Ca3Y2LuRh6 [Cmmm]; DFT-r2SCAN; conventional cell volume: 470.4 Å³; number of atoms in the cell: 24; volume per atom: 19.60 Å³
Cu8Cd4Sn3OsTe8Se8 [Imm2]; r²SCAN+rVV10; cell volume V (64 atoms): 1681 Å³; volume per atom: 26.27 Å³
HfMoN2 [Pmma]; PET-OMAD-S (machine-learned potential); volume of the unit cell (Z = 2): 84.46 Å³
CoPdNi [P3m1]; DFT-PBE; volume of the conventional unit cell: 37.77 Å³; number of atoms in the cell: 3
Zn2Sn2SSe2Te [Pmm2]; DFT-PBEsol; volume of the unit cell: 182.8 Å³; number of atoms in the cell: 8; volume per atom: 22.85 Å³
FrAgF5 [C2/m]; DFT-PBEsol; volume of the conventional unit cell: 260.4 Å³; number of atoms in the cell: 14; volume per atom: 18.60 Å³
KHSO3 [P-1]; DFT (LDA); cell volume V (12 atoms): 141.6 Å³; volume per atom: 11.80 Å³
Ga7P2As2Sb3 [R3m]; PBE0; unit cell volume (hexagonal axes): 1032 Å³; number of atoms in the cell: 42
La4Au2CuAgAl12 [I4mm]; PET-OMat-S (machine-learned potential); unit cell volume (Z = 2): 831.6 Å³; volume per atom: 20.79 Å³
MnPd [P4/mmm]; DFT-r2SCAN (remark: not the ground state; doubtful: it relaxed to a cell whose proportions differ from the given one's by over 8%); cell volume V: 30.04 Å³; number of atoms in the cell: 2
Co3Cu3Al2 [Fmmm]; MACE-MPA-0 (machine-learned potential); unit cell volume (32 atoms): 373.6 Å³
Li2ZnF4 [P4122]; DFT-r2SCAN; conventional cell volume: 286.7 Å³; number of atoms in the cell: 28; volume per atom: 10.24 Å³
Ga4GeSb2Se [I-42m]; r²SCAN+rVV10; volume of the conventional unit cell (Z = 2): 415.7 Å³; volume per atom: 25.98 Å³
LiHo12Mn6 [Im-3]; DFT-PBE; cell volume V (Z = 2): 912.4 Å³
Cr(OH)2F·H2O [P21]; r²SCAN+U+rVV10; unit cell volume (Z = 2): 147.1 Å³; volume per atom: 8.170 Å³
VPd3 [Pm-3m]; PET-OMat-S (machine-learned potential) (remark: not the ground state); unit cell volume (4 atoms): 59.14 Å³
In3Ga2Al2P7 [I-4m2]; DFT-HSE06; cell volume V: 632.4 Å³; number of formula units Z: 2
Cd2SnS3 [C2/c]; DFT-r2SCAN; unit cell volume: 520.5 Å³; number of formula units Z: 4
γ''-NbNi3 [I4/mmm]; DFT (LDA); cell volume: 93.62 Å³; number of formula units Z: 2
AgNi [P-3m1]; PET-OMat-S (machine-learned potential); conventional cell volume (Z = 2): 57.44 Å³
VCrRh6 [P-6m2]; DFT-r2SCAN; unit cell volume (8 atoms): 107.5 Å³; volume per atom: 13.44 Å³
CdBe4S3Te2 [Imm2]; DFT-r2SCAN; cell volume V (20 atoms): 390.8 Å³
Li2BeCl4 [I-4]; DFT-PBE; volume of the unit cell (14 atoms): 302.3 Å³
Pb2HfTiO6 [R3m]; DFT-r2SCAN; volume of the conventional unit cell (hexagonal axes): 398.2 Å³; number of formula units Z: 3